Computed values

When GeO [P2_12_12_1, #19] is calculated with r2SCAN+rVV10, for its lowest face, the surface energy is 0.43 J/m² and the surface ionisation energy of the face is 5.59 eV.